DFT results

r²SCAN+rVV10, for its lowest face run on BaIn in Cmcm, orthorhombic finished: surface energy γ = 0.49 J/m², work function Φ = 2.23 eV
r²SCAN+rVV10 run on AgAlS2 (110) deposited on SrS (100) finished: work of separation = 0.467 J/m², shortest film–substrate distance = 2.32 Å, potential step due to the interface dipole = 1.49 eV
r2SCAN run on Mg3PdCu2 in P-3m1, trigonal finished: σ_abs/V for a small spherical nanoparticle in water at λ = 400–700 nm = 20 μm²/μm³, σ_abs/V for a small spherical nanoparticle in water at λ = 700–1350 nm = 2.2 μm²/μm³
r2SCAN run on Sc3NiRh2In3 in P-62m finished: distance between the nearest nickel and indium atoms = 2.59 Å, distance between the nearest rhodium and indium atoms = 2.80 Å, distance between the nearest scandium and rhodium atoms = 2.84 Å
r2SCAN run on Sc4HfGa5 in P4/mmm, tetragonal finished: reflectivity for light of wavelength 450 nm = 50 %, reflectivity for light of wavelength 550 nm = 50 %, reflectivity for light of wavelength 633 nm = 48 %, reflectivity for light of wavelength 650 nm = 48 %
HSE06 run on Rb2NaAmCl6 in C2/m, monoclinic finished: calculated minimum direct band gap = 3.16 eV
r2SCAN run on YPdIn2 in I4mm, tetragonal (remark: metallic, and in good metals electrons carry most of the heat) finished: Pugh's ratio B/G = 2.01, longitudinal wave velocity = 4.30 km/s, sound velocity v_T (shear mode) = 2.35 km/s, average sound velocity = 2.62 km/s, θ_D = 280 K, κ_min = 0.64 W m⁻¹ K⁻¹
WC run on Cs2Li2SSe in P4mm, tetragonal finished: formation energy from the elements = -1.4 eV atom⁻¹
r²SCAN+U run on ZnNiVO(PO4)2 in Pnma finished: distance between the nearest phosphorus and oxygen atoms = 1.51 Å, distance between the nearest vanadium and oxygen atoms = 1.70 Å, distance between the nearest nickel and oxygen atoms = 1.99 Å, distance between the nearest zinc and oxygen atoms = 2.00 Å
r2SCAN run on La2Ni4Ga3Sn in P-4m2, tetragonal, 119Sn nuclear gamma resonance (NGR) spectrum finished: Sn isomer shift δ (vs. CaSnO3 or SnO2) = 1.71 mm/s, Mössbauer quadrupole splitting of tin = 0.90 mm/s, principal EFG component V_zz at the Sn site = -10.8 ×10²¹ V/m², η of the EFG at Sn = 0.00
r²SCAN shifted to the HSE06 gap run on KBa3IrO6 in R-3c finished: calculated blueshift of the absorption onset from the bandgap = 0.02 eV, absorption threshold for vertical transitions at α = 10 μm⁻¹ = 1.60 eV, direct contribution to the absorption coefficient at 589 nm = 3.5 per μm, ideal solar cell efficiency η (thickness L = 0.5 μm, direct absorption) = 21.3 %
r2SCAN run on NbPd4Au3 in I4/mmm, tetragonal finished: L* = 86, redness (a*) = -1, CIELAB b* = 5, C*_ab = 5